Simulation summary

When B2 LuZn in Pm-3m is calculated with r2SCAN meta-GGA, the cell volume (Z = 1) is 41.42 Å³.
We ran r2SCAN+rVV10 on FrInBi2 in C2/c and found that its cell volume V (16 atoms) is 644.3 Å³.
When Zn2Ni3SbO8 in R-3m is calculated with r2SCAN meta-GGA, the volume of the unit cell (hexagonal axes, Z = 3) is 447.7 Å³.
When LaFCl2 in P63/mmc is calculated with HSE06+D3, the cell volume is 196.3 Å³, the number of atoms in the cell is 8 and the volume per atom is 24.53 Å³.